Simulation summary

Q: What does PBEsol, quasi-harmonic to first order, at constant pressure, with the electrons' part, if any give for Ti<sub>3</sub>Mo<sub>2</sub>Si<sub>3</sub>N (P6<sub>3</sub>/mcm)?
A: The isobaric heat capacity C<sub>p</sub> at room temperature (PBEsol) is 192.6 J/(mol K).